According to r2SCAN with spin–orbit coupling, negative charge carriers (e⁻) in MgS2O7 (No. 2) has a maximum S²σ/τ at 300 K of 3.3 ×10¹⁰ W/(m K² s), a maximum S²σ/τ at 600 K of 9.1 ×10¹⁰ W/(m K² s) and a maximum S²σ/τ at 900 K of 16 ×10¹⁰ W/(m K² s).

According to r2SCAN with spin–orbit coupling, positive charge carriers (holes) in Cd2TeS (No. 160) (remark: The undoped crystal's own electrons and holes change the coefficient by 10 μV/K or more up to 10¹⁹ per cm³ at 600 K and up to 10¹⁹ at 900 K, and the second set's often at heavier doping and lower temperature too. Those values, of which some even have their sign reversed, hang on the gap, and on giving electrons and holes the same relaxation time. r2SCAN usually makes a gap too narrow. HSE06 gives these bands a gap of 0.59 eV) has a maximum S²σ/τ at 300 K of 4.7 ×10¹⁰ W/(m K² s), a maximum S²σ/τ at 600 K of 11 ×10¹⁰ W/(m K² s) and a maximum S²σ/τ at 900 K of 16 ×10¹⁰ W/(m K² s).

According to HSE06 with spin–orbit coupling, negative charge carriers (e⁻) in β2-Na2ThF6 has a maximum S²σ/τ at 300 K of 3.2 ×10¹⁰ W/(m K² s), a maximum S²σ/τ at 600 K of 4.5 ×10¹⁰ W/(m K² s) and a maximum S²σ/τ at 900 K of 4.6 ×10¹⁰ W/(m K² s).

According to r2SCAN with spin–orbit coupling, negative charge carriers (e⁻) in Tl2CdSnTe4 (No. 121) (remark: The undoped crystal's own electrons and holes change the coefficient by 10 μV/K or more up to 10¹⁸ per cm³ at 600 K and up to 10¹⁹ at 900 K, and the second set's often at heavier doping and lower temperature too. Those values hang on the gap, and on giving electrons and holes the same relaxation time. r2SCAN usually makes a gap too narrow. HSE06 gives these bands a gap of 0.68 eV) has a highest power factor normalised by the relaxation time at 300 K with a Seebeck coefficient of magnitude no less than 100 microvolts per K of 11 ×10¹⁰ W/(m K² s).